First-principles data

At the DFT (r2SCAN) level, the 155Gd Mössbauer resonance in tetragonal LaGdV2O8 in I-4m2 shows a Gd IS (vs. SmPd3 source) of 0.63 mm/s, an e²qQ for Gd of 0.58 mm/s, a gadolinium electric field gradient (Vzz) of 1.33 ×10²¹ V/m² and an EFG asymmetry parameter η at the Gd site of 0.00.
According to r²SCAN+rVV10, the 155Gd Mössbauer resonance in anti-Th3P4-type Gd4Sb3 has a Gd IS (vs. SmPd3 source) of 0.53 mm/s, an e²qQ for Gd of -0.07 mm/s, a gadolinium electric field gradient (Vzz) of -0.166 ×10²¹ V/m² and an EFG asymmetry parameter η at the Gd site of 0.00.
According to DFT (r2SCAN), the 155Gd Mössbauer resonance in orthorhombic GdRuO3 in Pnma has a Gd IS (vs. SmPd3 source) of 0.58 mm/s, an e²qQ for Gd of -6.52 mm/s, a gadolinium electric field gradient (Vzz) of -14.8 ×10²¹ V/m² and an EFG asymmetry parameter η at the Gd site of 0.02.